Computed values

Ga<sub>2</sub>SeS<sub>2</sub> (Cc); HSE06; calculated VBM–CBM gap 2.72 eV
β-Li<sub>3</sub>PO<sub>4</sub> (Pmn2<sub>1</sub>); r2SCAN (remark: signs depend on the cell's orientation); piezoelectric matrix element d<sub>15</sub> (strain-charge form) -4.2 pC/N; piezoelectric matrix element d<sub>24</sub> (strain-charge form) -5.3 pC/N; piezoelectric matrix element d<sub>31</sub> (strain-charge form) -3.3 pC/N; piezoelectric matrix element d<sub>32</sub> (strain-charge form) -2.6 pC/N; piezoelectric matrix element d<sub>33</sub> (strain-charge form) 6.1 pC/N
Ca<sub>12</sub>P<sub>5</sub>N<sub>2</sub> (C2/m); r2SCAN+rVV10; net magnetic moment μ 0.15 Bohr magnetons per atom
LaNpO<sub>5</sub> (C2/c); r2SCAN + spin-orbit coupling; valence-band spin splitting 0.00 meV; valence-band spin-splitting coefficient α 0.00 eV Å; spin splitting of the conduction band 0.00 meV; spin-splitting coefficient α for conduction electrons 0.00 eV Å
Fm-3m PbSe (110) on a R3m GeTe (11-20) substrate; r2SCAN+rVV10; work of separation 0.940 J/m^2; closest atomic contact across the interface 2.63 Å
RuAs (Pnma), neutral Ru vacancy, Ru-rich; r2SCAN; ΔE<sub>f</sub> 0.26 eV
NaTl<sub>2</sub>MnCl<sub>6</sub> (I4/m); r2SCAN+U+rVV10; V/N 25.1 Å^3/atom
RbHg<sub>2</sub>Se<sub>2</sub>I (Cmcm); r2SCAN+rVV10; V/N 37.5 Å^3/atom
MnGa<sub>2</sub>AlS<sub>6</sub> (C2/c); HSE06; calculated VBM–CBM gap 0.90 eV
Cu<sub>2</sub>WTe<sub>4</sub> (I-42m); r2SCAN+rVV10; bulk modulus 24.4 GPa
LaPd2Zn10 (Fmmm); r2SCAN; Drude plasma frequency 5.03 eV; rms electron group velocity at E<sub>F</sub> 5.94 ×10⁵ m/s; product of resistivity and mean free path 12.7 ×10⁻¹⁶ Ω m²; smallest intraband plasma frequency 4.72 eV; max. plasma freq. 5.34 eV; product of resistivity and electron mean free path along the most favourable axis 12.1 ×10⁻¹⁶ Ω m²
CaPd<sub>5</sub>Ge<sub>2</sub> (001) (I4/mmm); r2SCAN; surface energy γ 0.91 J/m^2